* monoclinic C3 Ca4 N2 Ni3 (C2/m, #12): LDA magnetic moment 0.00 μB per atom
* Ba2SnTe2S2 (P21/m), at 600 K: r2SCAN+rVV10 frequency below which heat is carried in 100 nm grains (50%) 28 cm-1, frequency below which heat is carried in 100 nm grains (90%) 105 cm-1
* trigonal Ag1 S1 Se1 Y1 (P3m1, #156), (1+1) SL: GGA-PBEsol formation energy -1.28 eV per atom
* L12 titanium trialuminide: r²SCAN absorption of a small sphere in water (400 to 700 nm) 13 μm²/μm³, absorption of a small sphere in water (700 to 1350 nm) 7.7 μm²/μm³
* tetragonal Au1 Pt9 Ti2 (P4/mmm, #123): r²SCAN interband ε2 (0.5 eV) 47, interband ε2 (0.75 eV) 39, interband ε2 (1 eV) 55, interband ε2 (1.25 eV) 51, interband ε2 (1.5 eV) 43, interband ε2 (2 eV) 36
* cubic Cu1 Hf1 Ni4 (F-43m, #216): r²SCAN absorption of a small sphere in water (400 to 700 nm) 17 μm²/μm³, absorption of a small sphere in water (700 to 1350 nm) 3.5 μm²/μm³
* hexagonal Mn3 Sn1 Ta2 (P6_3/mmc, #194): r²SCAN field gradient Vzz (Ta) 8.70 ×10²¹ V/m², field gradient's asymmetry (Ta) 0.95, quadrupole coupling size (Ta) 667 MHz, highest NQR line (Ta) 129 MHz, field gradient Vzz (Mn) 2.57 ×10²¹ V/m², field gradient's asymmetry (Mn) 0.35
* rhombohedral In6 O12 Te1 (R-3, #148): r²SCAN strongest Raman line 725 cm-1, strongest Raman line percent of area 48, strongest Raman line efficiency 240 ×10⁻⁹ per cm per sr, total Raman efficiency 510 ×10⁻⁹ per cm per sr, mean electronic permittivity 4.32